Simulation summary

Calculations on monoclinic Na2Ti3O7 (P21/m, No. 11) (gap: own, wavelength: 546, thickness: 500) with r2SCAN with independent particles and r2SCANh's gap yield a polarization-dependent absorption edge shift of 0.30 eV, a linear absorption coefficient at a wavelength of 546 nm of 0.00 per μm, a theoretical maximum solar cell efficiency for a film 500 nm thick of 0.0 %, an ε_∞ (IPA) of 4.17 and a reciprocal dispersive power of 23.1.

With r2SCAN with independent particles and G0W0's gap, we obtain for ZnB4O7 (Cmcm) (gap: G0W0, wavelength: 193, thickness: 500) a polarization-dependent absorption edge shift of 0.32 eV, a linear absorption coefficient at a wavelength of 193 nm of 0.00 per μm, a theoretical maximum solar cell efficiency for a film 500 nm thick of 0.0 %, an ε_∞ (IPA) of 2.82 and a reciprocal dispersive power of 124.5.

Calculations on trigonal Ba3CaNb2O9 (P-3m1, No. 164) (gap: HSE06, wavelength: 589, thickness: 500) with r2SCAN with independent particles and HSE06's gap yield a polarization-dependent absorption edge shift of 0.05 eV, a linear absorption coefficient at a wavelength of 589 nm of 0.00 per μm, a theoretical maximum solar cell efficiency for a film 500 nm thick of 0.0 %, an ε_∞ (IPA) of 4.27 and a reciprocal dispersive power of 30.0.

Calculations on Mg3TeO6 (R-3) (gap: HSE06, wavelength: 193, thickness: 500) with r2SCAN with independent particles and HSE06's gap yield a polarization-dependent absorption edge shift of 0.20 eV, a linear absorption coefficient at a wavelength of 193 nm of 16.56 per μm, a theoretical maximum solar cell efficiency for a film 500 nm thick of 0.0 %, an ε_∞ (IPA) of 3.05 and a reciprocal dispersive power of 52.2.